Task: estimate the r²SCAN result for Ac2CuUS6 (space group No. 12).
Answer: nearest neighbours (Cu–S) 2.43 Å, nearest neighbours (U–S) 2.60 Å and nearest neighbours (Ac–S) 2.97 Å

Q: What does r²SCAN give for Ni5Ir (space group C2/m)?
A: The nearest neighbours (Ni–Ni) is 2.47 Å and the nearest neighbours (Ni–Ir) is 2.52 Å.

Q: What does r²SCAN give for Ta3Co5B2 (space group No. 127)?
A: The nearest neighbours (Co–B) is 2.09 Å, the nearest neighbours (Ta–Co) is 2.53 Å and the nearest neighbours (Ta–B) is 2.56 Å.

Task: estimate the r²SCAN result for U4Ru7As6 (space group No. 229).
Answer: nearest neighbours (Ru–As) 2.61 Å and nearest neighbours (U–Ru) 2.95 Å

Task: estimate the r²SCAN+rVV10 result for C18N2S2Br2F10 (space group No. 14).
Answer: nearest neighbours (C–N) 1.31 Å, nearest neighbours (C–F) 1.33 Å, nearest neighbours (C–C) 1.38 Å, nearest neighbours (C–S) 1.72 Å and nearest neighbours (C–Br) 1.86 Å

Q: What does r²SCAN give for BaAgCuF6 (space group No. 149)?
A: The nearest neighbours (Cu–F) is 1.91 Å, the nearest neighbours (Ag–F) is 2.35 Å and the nearest neighbours (Ba–F) is 2.62 Å.

Q: What does r²SCAN+U give for VSbO2 (space group No. 12)?
A: The nearest neighbours (V–O) is 2.05 Å and the nearest neighbours (Sb–O) is 2.25 Å.

Task: estimate the r²SCAN result for Sr2Cu3AuSb4 (space group No. 115).
Answer: nearest neighbours (Cu–Sb) 2.56 Å, nearest neighbours (Au–Sb) 2.75 Å and nearest neighbours (Sr–Sb) 3.46 Å

Q: What does r²SCAN give for La4Ag2ZnAl (space group R-3m)?
A: The nearest neighbours (La–Zn) is 3.23 Å, the nearest neighbours (La–Ag) is 3.26 Å and the nearest neighbours (La–Al) is 3.32 Å.

Q: What does r²SCAN give for Rb2Mg(TeO3)2 (space group No. 166)?
A: The nearest neighbours (Te–O) is 1.87 Å, the nearest neighbours (Mg–O) is 2.16 Å and the nearest neighbours (Rb–O) is 2.86 Å.

Task: estimate the r²SCAN result for Sr3Au4 (space group No. 71).
Answer: nearest neighbours (Au–Au) 2.74 Å and nearest neighbours (Sr–Au) 3.18 Å

Q: What does r²SCAN give for BaNiCuP2 (space group I-4m2)?
A: The nearest neighbours (Cu–P) is 2.28 Å, the nearest neighbours (Ni–P) is 2.28 Å and the nearest neighbours (Ba–P) is 3.37 Å.

Task: estimate the r²SCAN result for LaCuAuSi2 (space group I-4m2).
Answer: nearest neighbours (Si–Si) 2.40 Å, nearest neighbours (Au–Si) 2.51 Å, nearest neighbours (Cu–Si) 2.51 Å and nearest neighbours (La–Si) 3.23 Å

Q: What does r²SCAN+U give for RaCuP2O7 (space group No. 2)?
A: The nearest neighbours (P–O) is 1.49 Å, the nearest neighbours (Cu–O) is 1.94 Å and the nearest neighbours (Ra–O) is 2.83 Å.

Task: estimate the r²SCAN result for Sr2Zn3Al (space group No. 8).
Answer: nearest neighbours (Zn–Al) 2.68 Å, nearest neighbours (Zn–Zn) 2.70 Å and nearest neighbours (Sr–Zn) 3.18 Å

Q: What does r²SCAN give for Nb2V4Sn3C3 (space group No. 15)?
A: The nearest neighbours (V–C) is 2.06 Å, the nearest neighbours (Nb–C) is 2.15 Å and the nearest neighbours (V–Sn) is 2.90 Å.

Task: estimate the r²SCAN result for LaRhIrGe2 (space group I-4m2).
Answer: nearest neighbours (Ir–Ge) 2.47 Å, nearest neighbours (Rh–Ge) 2.47 Å and nearest neighbours (La–Ge) 3.26 Å

Q: What does r²SCAN+rVV10 give for GdHBr2 (space group No. 194)?
A: The nearest neighbours (Gd–H) is 2.23 Å and the nearest neighbours (Gd–Br) is 2.94 Å.

Q: What does r²SCAN+U give for Cr2O3F (space group No. 74)?
A: The nearest neighbours (Cr–O) is 1.83 Å and the nearest neighbours (Cr–F) is 1.97 Å.

Task: estimate the r²SCAN result for Li2ZnGeO4 (space group No. 7).
Answer: nearest neighbours (Ge–O) 1.76 Å, nearest neighbours (Li–O) 1.94 Å and nearest neighbours (Zn–O) 1.95 Å

Task: estimate the r²SCAN result for Cd3BeS4 (space group No. 121).
Answer: nearest neighbours (Be–S) 2.14 Å and nearest neighbours (Cd–S) 2.53 Å

Q: What does r²SCAN+U+rVV10 give for Cs2VIBr5 (space group No. 107)?
A: The nearest neighbours (V–Br) is 2.48 Å, the nearest neighbours (V–I) is 2.75 Å and the nearest neighbours (Cs–Br) is 3.79 Å.

Task: estimate the r²SCAN+rVV10 result for Nb3SICl6 (space group No. 156).
Answer: nearest neighbours (Nb–S) 2.40 Å, nearest neighbours (Nb–Cl) 2.41 Å and nearest neighbours (Nb–I) 2.95 Å

Q: What does r²SCAN+U give for Ca2NiTeO6 (space group No. 14)?
A: The nearest neighbours (Te–O) is 1.93 Å, the nearest neighbours (Ni–O) is 2.07 Å and the nearest neighbours (Ca–O) is 2.32 Å.